First-principles data

| Crystal | Symmetry | Case | Method | Remark | Result |
|---|---|---|---|---|---|
| amorphous SiCaOxNy (Si:Ca = 92:8, O:N = 24:76) | - | - | r2SCAN+rVV10 | a learned potential made the glass | harmonic heat capacity (500 K) 0.945 J/(g K); harmonic heat capacity (600 K) 1.01 J/(g K) |
| Cs4H2IBr | P2/m | - | r2SCAN+rVV10 shifted to the HSE06 gap | - | refractive index at 589 nm (along b) 1.72; refractive index at 589 nm (along a) 1.72; refractive index at 589 nm (perpendicular to the ab plane) 1.74 |
| CrMnFeSb | F-43m | - | r2SCAN | - | wavelength (dip in reflectance) 540 nm; reflectance (dip in reflectance) 42 % |
| Ti3GeN2 | P63/mmc | - | r2SCAN | - | states at the Fermi level per eV per atom of its element (Ti 3d) 0.69; states at the Fermi level per eV per atom of its element (Ge 4s) 0.040; states at the Fermi level per eV per atom of its element (Ge 4p) 0.18; states at the Fermi level per eV per atom of its element (N 2p) 0.088 |
| WZrSiGe | Pmm2 | - | r2SCAN | - | volume 17 Å³ per atom |
| CaMnTi(PO4)3 | Cc | - | r2SCAN+U | - | volume 13 Å³ per atom |
| K3Bi3USe8 | R-3m | - | r2SCAN+rVV10 | - | sizes of spin moments (with spin-orbit coupling, U) 1.83 μB |
| CoGeTe3 | R-3 | - | r2SCAN+rVV10 | - | vibrational free energy (50 K) 27 meV/atom; vibrational free energy (100 K) 22 meV/atom; vibrational free energy (200 K) 0.0 meV/atom; vibrational free energy (298 K) -34 meV/atom; vibrational free energy (600 K) -179 meV/atom; vibrational free energy (1000 K) -432 meV/atom |
| V3Sn on CdZnTe2(110) | - | - | r2SCAN | - | interface energy 1.16 J/m² |
| Au8Li | I4/mmm | - | LDA | - | calculated band gap 0.0 eV |
| SrCa2 | Immm | - | r2SCAN | - | density 1.96 g/cm³; energy above competing phases 21 meV/atom |
| amorphous Si–O (33.3 at.% Si and 66.7 at.% O) | - | substitutional yttrium impurity at the silicon site (YSi), mean over sites, Fermi level at the valence band's top, against hcp Y and Si | r2SCAN | the same calculation in HSE06 failed its lab check; a learned potential made the glass | formation energy (charge 0) 1.89 eV; formation energy (charge -1) 3.61 eV |